crystal, symmetry, functional, atomic volume [A^3/atom]
Mo1 N6 W2, "P-62m, hexagonal", r2SCAN meta-GGA, 9.5